compound	symmetry	method	remark	result
Pt₃Th₂Cl₁₄	#12	DFT-PBE	-	cell volume V (Z = 2) 1604 Å³
BaWO4	Cmc21	DFT-r2SCAN	-	cell volume V 345.6 Å³; number of atoms in the cell 24
GaAl₂PAs₂	#119	DFT-PBEsol	-	cell volume V 264.0 Å³; number of formula units Z 2
Hg₇Se₆Te	#160	SevenNet-l3i5 (machine-learned potential)	-	cell volume V (hexagonal axes) 1334 Å³; number of formula units Z 3
BaHfSi3O9	P-6c2	DFT-r2SCAN	-	cell volume V 398.2 Å³; number of atoms in the cell 28; volume per atom 14.22 Å³
Fe₃Ag₃O₄	#166	DFT-HSE06	not the ground state	cell volume V (hexagonal axes, Z = 3) 511.7 Å³
RbAl₆Si₂F₂₇	#5	DFT-r2SCAN	-	cell volume V 815.0 Å³; number of atoms in the cell 72
Zr3NbBi	C2/m	SevenNet-0 (machine-learned potential)	doubtful: it relaxed to a cell whose proportions differ from the given one's by over 8%	cell volume V (20 atoms) 465.9 Å³